Simulation summary

Cd3HgTe4 (space group Pmm2, #25) | HSE06 | unit cell volume 282.7 Å³ | number of atoms in the cell 8
Th7Rh3 (space group P63mc, #186) | vdW-DF-cx | unit cell volume (20 atoms) 528.2 Å³